DFT results

r²SCAN run on Sc2Pd9Au (P4/mmm) finished: energy of formation = -0.60 eV/atom